Task: estimate the HSE06 result for Hf1 Lu2 O6 Sr1 in R-3, rhombohedral.
Answer: lattice parameter a 5.871 angstrom, c 15.05 angstrom, calculated density 7.898 g cm⁻³, average nearest-neighbor distance 2.150 angstrom, shortest center-to-vertex distance in the Sr coordination polyhedron 2.513 angstrom and longest Sr–X distance (X = first-shell neighbor) 2.513 angstrom